## CaV2O4 in Cmcm
PET-OMat-S (machine-learned potential) results
remark: not the ground state; doubtful: it relaxed to a cell whose proportions differ from the given one's by over 8%
unit-cell volume: 312.7 Å³
number of atoms in the cell: 28

## Al₃As₂GaN₂ in P3m1, #156
TM results
unit-cell volume: 129.3 Å³
number of formula units Z: 1

## cubic cadmium sulfide in F4̄3m, #216
Stillinger-Weber (force field) results
unit-cell volume (Z = 4): 198.7 Å³

## CuGaV₂ in P2₁/m, #11
r²SCAN+rVV10 results
unit-cell volume: 104.3 Å³
number of atoms in the cell: 8

## CsMgBeCl5 in P1
HSE06 hybrid DFT results
unit-cell volume (Z = 1): 246.8 Å³

## YScSeS in Cm
PET-OMat-S (machine-learned potential) results
unit-cell volume (Z = 6): 505.4 Å³

## AsAuKNa in Ama2, #40
PET-MAD-S 1.6 (machine-learned potential) results
unit-cell volume: 422.5 Å³
number of atoms in the cell: 16

## BrI₂In in Cm, #8
DFT-LDA results
unit-cell volume: 305.2 Å³
number of formula units Z: 2

## Ta3NbO6 in P-1
HSE06 hybrid DFT results
unit-cell volume (20 atoms): 271.2 Å³

## As₂Cu₂Li in I4/mmm, #139
r2SCAN meta-GGA results
unit-cell volume: 164.8 Å³
number of atoms in the cell: 10

## BrCdCl₂K in P4/mmm, #123
DFT (PBEsol) results
unit-cell volume: 144.4 Å³
number of formula units Z: 1

## Cu₆SeTe₂Y₆ in P6̄2m, #189
PET-OMAD-S (machine-learned potential) results
unit-cell volume: 328.7 Å³
number of atoms in the cell: 15

## CrCu₂Pd₅ in I4/mmm, #139
r2SCAN meta-GGA results
remark: not the ground state
unit-cell volume: 223.9 Å³
number of formula units Z: 2

## SiSn in F-43m
PET-OMat-S (machine-learned potential) results
unit-cell volume (8 atoms): 223.9 Å³

## AgScSe₂ in R3m, #160
DFT-LDA results
unit-cell volume (hexagonal axes, 12 atoms): 266.6 Å³

## C₉H₄IN₃S₂ in P2₁/c, #14
r²SCAN+D3(BJ) results
unit-cell volume: 1036 Å³
number of atoms in the cell: 76
volume per atom: 13.64 Å³